Fe4BSb2 (space group I4/mcm) was studied in r²SCAN, where its unit cell volume equals 402.9 Å³ and its number of formula units Z equals 4.